At the PET-OMat-S (machine-learned potential) level, ScAgCr2O8 in I-4m2 shows a unit cell volume (24 atoms) of 306.7 Å³.
At the HSE06 level, trigonal thallium lutetium fluoride (TlLuF4) in P3_121, trigonal shows a unit cell volume of 609.8 Å³ and a number of atoms in the cell of 36.